First-principles data

rhombohedral Ba₆Y₂W₃O₁₈ (R3̄m) by DFT-r2SCAN => vib. free energy (50 K) 55 meV per atom, vib. free energy (100 K) 52 meV per atom, vib. free energy (200 K) 39 meV per atom, vib. free energy (298 K) 16 meV per atom, vib. free energy (600 K) -90 meV per atom, vib. free energy (1000 K) -287 meV per atom
BaAu2SiSe4 (I222) by r2SCAN+rVV10 => vib. free energy (50 K) 25 meV per atom, vib. free energy (100 K) 18 meV per atom, vib. free energy (200 K) -10 meV per atom, vib. free energy (298 K) -49 meV per atom, vib. free energy (600 K) -211 meV per atom, vib. free energy (1000 K) -485 meV per atom